Simulation summary

When AgBaIn2Sn [Imm2] is calculated with r2SCAN, the number of electrons in occupied 5p states per Ba atom is 6.0, the centroid of the occupied Ba 5p PDOS (EF = 0) is -14.03 eV, the number of electrons in occupied 4d states per Ag atom is 9.8, the centroid of the occupied Ag 4d PDOS (EF = 0) is -4.84 eV, the number of electrons in occupied 5s states per In atom is 1.2 and the centroid of the occupied In 5s PDOS (EF = 0) is -5.91 eV.